Computed values

r2SCAN+rVV10 gives C4H9NOS2 in P-1 a C11 of 27.1 GPa, a C12 of 10.4 GPa, a C13 of 8.9 GPa, a C22 of 22.1 GPa, a C23 of 11.9 GPa and a C33 of 14.6 GPa.
RS-DDH predicts that C26H10F4S4 in P21/c (at 1 GPa) has a theoretical direct band gap of 3.396 eV.
r²SCAN gives monoclinic CuScSe2 in C2/m a theoretical E_g^dir of 0.97 eV.
r²SCAN gives Sr2AuGa5 in Cmcm a real part ε_1 of the complex permittivity for 633 nm light of -2.1 and an absorptive part ε_2 of the complex permittivity for 633 nm light of 22.
r2SCAN+rVV10 predicts that trigonal Mg2Ga2Se4S in P-3m1 has a c_v at 298 K of 0.390 J/g·K.
r2SCAN with HSE06 band edges predicts that a Zn self-interstitial in monoclinic ZnAsF5 in C2/c (optimal growth conditions for forming the defect) (remark: further charges may be stable; From another starting structure this defect rearranged the whole cell, so a lower form exists, its energies are upper limits, and its levels may be wrong) has a formation energy E_f of the defect with charge +2 for a Fermi level at the top of the valence band of -4.60 eV, a formation energy E_f of the defect with charge +1 for a Fermi level at the top of the valence band of -0.85 eV and a formation energy E_f of the defect with charge 0 for a Fermi level at the top of the valence band of 2.56 eV.
HSE06+SOC gives the AlAs1−xSbx (x = 0.3125)/GaAs interface, strained to GaAs (001) a conduction band offset of GaAs with respect to AlAs0.6875Sb0.3125 of -0.032 eV, a valence band offset of AlAs0.6875Sb0.3125 with respect to GaAs of 0.047 eV, a theoretical band gap E_g of AlAs0.6875Sb0.3125 of 1.289 eV and a theoretical band gap E_g of GaAs of 1.304 eV.
DD-RSH-CAM gives Si on P's site in NaP in P212121 (site 4a at 0.15 0.18 0.12) a (+1/0) CTL above the VBM of 0.40 eV, a (+1/0) CTL below the CBM of 1.40 eV, a (0/-1) CTL above the VBM of 0.80 eV and a (0/-1) CTL below the CBM of 0.99 eV.